DFT results

Formula; Space group; Functional; Remark; Net moment per formula unit [μB]
NbPd2Cu; P4/mmm; PBEsol; another spin order may be lower; 0.78